DFT results

MS-PBEl run on tetragonal PdCoGe (space group P4/nmm) finished: net magnetization = 0.27 μB/atom
r2SCAN meta-GGA run on orthorhombic CrRhP (space group Pnma) finished: net magnetization = 0.00 μB/atom
r2SCAN meta-GGA run on NiIr2Zn2Ge2 (space group P4/mmm) finished: net magnetization = 0.00 μB/atom
r2SCAN+rVV10 run on rhombohedral Sc2SbTe (space group R-3m) finished: net magnetization = 0.00 μB/atom
r2SCAN meta-GGA run on La3Co2Sn3 (space group C2/m) finished: net magnetization = 0.00 μB/atom
r2SCAN meta-GGA run on tetragonal V5Cu4Si4 (space group I4/m) finished: net magnetization = 0.00 μB/atom
HSEsol run on orthorhombic Mg7Cd24BeTe32 (space group Fmm2) finished: net magnetization = 0.00 μB/atom
r2SCAN meta-GGA run on cubic SrCu3Hf4O12 (space group Im-3) finished: net magnetization = 0.00 μB/atom